Calculated properties

At the r²SCAN level, Co2 Si1 W3 in Fd-3m, #227 shows a density of 14.75 g/cm³, a cohesive energy of 6.41 eV/atom and a states at Fermi level of 0.94 per eV per atom.